Simulation summary

## RuTi<sub>2</sub>S<sub>4</sub> (#12)
r²SCAN results
stiffness coefficient c<sub>46</sub>: 18.5 GPa

## Pt<sub>5</sub>PdP (#123)
r²SCAN results
stiffness coefficient c<sub>11</sub>: 289 GPa
stiffness coefficient c<sub>12</sub>: 256 GPa
stiffness coefficient c<sub>13</sub>: 181 GPa
stiffness coefficient c<sub>33</sub>: 326 GPa
stiffness coefficient c<sub>44</sub>: 46.1 GPa
stiffness coefficient c<sub>66</sub>: 127 GPa

## C<sub>10</sub>H<sub>26</sub>IKN<sub>2</sub>O<sub>6</sub> (#2)
r2SCAN+rVV10 results
stiffness coefficient c<sub>11</sub>: 21.2 GPa
stiffness coefficient c<sub>12</sub>: 11.7 GPa
stiffness coefficient c<sub>13</sub>: 12.6 GPa
stiffness coefficient c<sub>22</sub>: 29.1 GPa
stiffness coefficient c<sub>23</sub>: 13.5 GPa
stiffness coefficient c<sub>33</sub>: 26.8 GPa

## C<sub>6</sub>H<sub>4</sub>O<sub>2</sub>N<sub>2</sub> (#2)
r2SCAN+rVV10 results
stiffness coefficient c<sub>45</sub>: 0.9 GPa
stiffness coefficient c<sub>46</sub>: 0.2 GPa
stiffness coefficient c<sub>56</sub>: 4.8 GPa